Computed values

- C<sub>12</sub>H<sub>18</sub>Au<sub>2</sub>CuN<sub>6</sub> (P2<sub>1</sub>, monoclinic): r2SCAN+rVV10 shear modulus 5.4 GPa, Young's modulus 14.1 GPa, Poisson ratio 0.31, density 2.88 g/cm³, hydrostatic bulk modulus 10.8 GPa, universal anisotropy index 3.1
- PdAgAu<sub>6</sub> (P4/mmm, tetragonal): DFT (r2SCAN) shear modulus 26.2 GPa, Young's modulus 74.4 GPa, Poisson ratio 0.42, density 16.9 g/cm³, hydrostatic bulk modulus 151 GPa, universal anisotropy index 0.92
- ZnCr2O6 (C2/m): r2SCAN+U shear modulus 25.2 GPa, Young's modulus 65.2 GPa, Poisson ratio 0.30, density 3.97 g/cm³, hydrostatic bulk modulus 41.0 GPa, universal anisotropy index 3.7
- C15 HfCo2 (Fd-3m): DFT (r2SCAN) shear modulus 90 GPa, Young's modulus 232 GPa